When Cd2 Cu1 O6 Te1 (C2/m) is calculated with r²SCAN, the total magnetic moment is 0.00 μB/formula unit.

When Cr1 Ir6 Zr1 (P4/mmm) is calculated with HSE06 (remark: another spin order may be lower), the magnetic moment is 1.73 μB/formula unit.

We ran r²SCAN on B1 Ta1 W2 (Pmmn) and found that its total magnetization is 0.00 μB per formula unit.

When K1 S4 Si1 Yb1 (P2₁) is calculated with rVV10, the net moment is 0.99 μB/formula unit.